Calculations on the InGaSb (43.75% In)/In$_{0.1875}$Al$_{0.3125}$Ga$_{0.5}$Sb interface, strained to In$_{0.375}$Al$_{0.625}$Sb (001) with HSE06 with spin–orbit coupling yield an electron barrier from In$_{0.4375}$Ga$_{0.5625}$Sb into In$_{0.1875}$Al$_{0.3125}$Ga$_{0.5}$Sb of 0.342 eV, a hole barrier from In$_{0.4375}$Ga$_{0.5625}$Sb into In$_{0.1875}$Al$_{0.3125}$Ga$_{0.5}$Sb of 0.0915 eV, a calculated bandgap of In$_{0.4375}$Ga$_{0.5625}$Sb of 0.227 eV and a calculated bandgap of In$_{0.1875}$Al$_{0.3125}$Ga$_{0.5}$Sb of 0.660 eV. With r²SCAN, we obtain for In2 Y1 Zn1 (P4/mmm) a stiffness matrix element C$_{11}$ of 120 GPa, a stiffness matrix element C$_{12}$ of 38.5 GPa, a stiffness matrix element C$_{13}$ of 40.7 GPa, a stiffness matrix element C$_{33}$ of 123 GPa, a stiffness matrix element C$_{44}$ of 50.5 GPa and a stiffness matrix element C$_{66}$ of 49.1 GPa. Calculations on Li1 Pt1 Rh1 Sc1 (F$\bar{4}$3m) with PBEsol+DMFT yield a largest persistent d-electron local moment in the paramagnet of 0.032 μB, a maximum equal-time d-shell moment of 1.114 μB and a quasiparticle mass renormalization of 1.039. With r2SCAN+U, we obtain for cubic RbNiF3 (Pm-3m) a root-mean-square displacement of Rb along one axis at 0 K of 0.044 Å, a root-mean-square displacement of Ni along one axis at 0 K of 0.039 Å and a root-mean-square displacement of F along one axis at 0 K of 0.062 Å. With SevenNet-l3i5 (machine-learned potential), we obtain for alpha-PbO2-type tin dioxide (-1.2% [001] uniaxial strain) a total energy per atom referenced to zero strain of 1.144 meV atom⁻¹ and a stress along the uniaxial loading direction (positive for tension) of -2.460 GPa. Calculations on Cs3 O6 Se2 Tl1 (P$\bar{3}$m1) with r²SCAN yield a mean atomic volume of 23.9 Å³ per atom. Calculations on Ca3 S4 Y1 (Cmmm) with r²SCAN yield a visible light transmittance of a 10 nm film of 94 %, a hyperbolic window width of 0.00 eV and a mean imaginary dielectric constant ε₂ due to interband transitions at wavelengths of 800 to 2500 nm of 0.59. With r²SCAN, we obtain for ZnSiN2 (I-42d) (+1.2% biaxial strain in the (001) plane) a lattice strain Δd/d$_{0}$ of the (001) planes of -1.336 %. With r²SCAN, we obtain for Mg2CdZnO4 (I-42m) (+1.6% biaxial strain in the (001) plane) a unit-cell parameter a of 4.784 Å, a c of 8.991 Å, a mass density of 4.688 g/cm3, an average distance from each atom to its closest neighbor of 2.007 Å, a smallest first-neighbour distance of cadmium of 2.191 Å and a longest Cd bond length in the first coordination shell of 2.191 Å. With GGA-PBEsol, we obtain for Ag4 Cu5 Ti1 (P3m1) a mean atomic volume of 14.2 Å³ per atom. With HSE, we obtain for Cr3 Cu2 Nb1 S8 (Pmna) a calculated E$_{gap}$ of 0.41 eV. Calculations on ordered Rb$_{3}$As$_{0.5}$P$_{0.5}$ (P$\bar{6}$m2) with HSE yield a calculated E$_{gap}$ of 0.44 eV. With r²SCAN, we obtain for Rh4PdCu4Zn7Ge2 (P4/mmm) a mass density of 9.66 g/cm3 and a decomposition energy ΔE$_{d}$ (compound minus competing phases) of 46 meV atom⁻¹. Calculations on C2 Na1 O2 (P2$_{1}$/c) (at 300 kelvin) with r²SCAN yield a phonon thermal conductivity of 1.4 W/mK, a κ$_{L}$ (isotopically pure) of 1.4 W/mK, a κ$_{L}$ at 100 nm grain size of 1.2 W/mK, a lattice contribution to the thermal diffusivity of 0.65 mm²/s and a constant-volume heat capacity of 2.11 MJ/(m³ K). Calculations on R3m InSe(0001)/P$\bar{3}$m1 BaMg$_{2}$Bi$_{2}$(0001) with r2SCAN+rVV10 yield an ideal work of separation (W$_{sep}$) of 0.35 J/m² and a smallest cross-interface atomic separation of 2.97 Å. With r2SCAN+D3(BJ), we obtain for tetradymite (Te$_{2}$Bi$_{2}$S) (R$\bar{3}$m) a lowest optical-branch frequency at the BZ center (negative for an imaginary mode) of 36.00 1/cm, an orientation-averaged phonon thermal conductivity at room temperature of 2.040 W/mK, a lattice contribution to the thermal conductivity normal to the c axis at room temperature of 2.680 W/mK, a c-axis lattice thermal conductivity at room temperature of 0.761 W/mK and a Tr(κ$_{L}$)/3 at room temperature with zero isotopic mass variance of 2.046 W/mK. Calculations on K2Sb2SeS3 (P1) with HSE yield a calculated E$_{gap}$ of 2.04 eV. Calculations on amorphous Nb35Ti35Zr30 oxide with r2SCAN+rVV10 (remark: a learned potential made the glass) yield a harmonic specific heat at 100 K of 0.203 J g⁻¹ K⁻¹, a harmonic specific heat at 150 K of 0.319 J g⁻¹ K⁻¹, a harmonic specific heat at 200 K of 0.409 J g⁻¹ K⁻¹, a harmonic specific heat at 250 K of 0.476 J g⁻¹ K⁻¹, a harmonic specific heat at room temperature of 0.526 J g⁻¹ K⁻¹ and a harmonic specific heat at 400 K of 0.590 J g⁻¹ K⁻¹. Calculations on ZnSeO3 (C2/m) with r2SCAN+rVV10 yield a zinc electric field gradient (V$_{zz}$) of -1.14 ×10²¹ V/m², a η of the EFG at Zn of 0.45, an absolute value of the nuclear quadrupole coupling constant of zinc of 3.35 MHz, a highest NQR transition frequency for Zn of 0.970 MHz, a selenium electric field gradient (V$_{zz}$) of -36.0 ×10²¹ V/m² and a η of the EFG at Se of 0.01. With r2SCAN+rVV10, we obtain for a-S-Sb (19 at.% Sb, balance S) (remark: a learned potential made the glass; this method failed its lab check; its conductivities tend to be low) a harmonic (Allen-Feldman) thermal conductivity at 600 K of 0.161 W/mK. Calculations on Rh6 Sc1 Zr5 (Cmmm) with r²SCAN yield a Sc 3d projected DOS at the Fermi level (states/eV per Sc atom) of 0.52, a Zr 4d projected DOS at the Fermi level (states/eV per Zr atom) of 0.89 and a Rh 4d projected DOS at the Fermi level (states/eV per Rh atom) of 0.69. With r²SCAN, we obtain for Sc1 Zr2 (P6/mmm) an absolute value of the nuclear quadrupole coupling constant of zirconium of 35.1 MHz and a highest NQR transition frequency for Zr of 10.5 MHz. Calculations on As5 P1 Y6 (C2/m) with r²SCAN yield a centre of gravity of the occupied P 3p states with respect to the Fermi energy of -2.36 eV. Calculations on interstitial O in MgZn2Te3 (Cc) with the study of a defect (r2SCAN+rVV10, against HSE06's band edges) yield an E$_{form}$ (mid-gap Fermi level, growth conditions favoring the defect) of 2.54 eV and an interstitial formation energy at mid-gap (elemental reference) of -1.54 eV. Calculations on Co3 F4 O2 (P2$_{1}$) with r2SCAN+U shifted to the HSE06 gap yield a calculated absorption onset energy minus bandgap of 0.01 eV. With r²SCAN, we obtain for Pd6PtGe (Cmmm) a density of electronic states at ε$_{F}$ of 0.87 per eV per atom. Calculations on CuAl8 (I4/mmm) (-1% biaxial strain in the (001) plane) with mTASK yield a near-Fermi-level density of states (DOS, window half-width ≈ 0.2 eV) of 0.283 states/eV per atom. Calculations on a randomly substituted solid solution of YTi$_{0.25}$Fe$_{0.75}$O$_{3}$ (Pnma) with r2SCAN+U yield a site-averaged size of the atomic-sphere spin moment on iron of 3.73 μB. With r2SCAN+D3(BJ), we obtain for Ga1 Mg6 Zn1 (Pm$\bar{3}$) a mean atomic volume of 19.6 Å³ per atom. With r²SCAN, we obtain for YbNiC2 (Amm2) a stiffness matrix element C$_{11}$ of 181 GPa, a stiffness matrix element C$_{12}$ of 55.0 GPa, a stiffness matrix element C$_{13}$ of 59.9 GPa, a stiffness matrix element C$_{22}$ of 374 GPa, a stiffness matrix element C$_{23}$ of 131 GPa and a stiffness matrix element C$_{33}$ of 317 GPa. With r²SCAN, we obtain for Er2 Mg1 (I4/mmm) an Er 5d electron count per atom (filled states) of 2.3 and a centre of gravity of the occupied Er 5d states with respect to the Fermi energy of -1.05 eV. With r2SCAN+rVV10, we obtain for As1 B1 O3 (P2$_{1}$/c) a closest B–O contact distance of 1.37 Å and a closest As–O contact distance of 1.79 Å.